Crystal	Space group	Case	Functional	Result
tetragonal AgGaGeSe4	I-4	p-type transport	r2SCAN with spin–orbit coupling	peak τ-scaled power factor σS²/τ at 300 K 37 ×10¹⁰ W/(m K² s); peak τ-scaled power factor σS²/τ at 600 K 49 ×10¹⁰ W/(m K² s); peak τ-scaled power factor σS²/τ at 900 K 51 ×10¹⁰ W/(m K² s)
ThSi2-type BaGe2	-	-	r2SCAN meta-GGA	ρλ figure of merit along the worst transport axis 44.5 ×10⁻¹⁶ Ω m²
orthorhombic CrTeI	Pmmn	-	r2SCAN+rVV10	incompressibility 25 GPa
hexagonal Li2B3C3	P6_3/mcm	-	r2SCAN meta-GGA	shear modulus 81 GPa; Young's modulus 203 GPa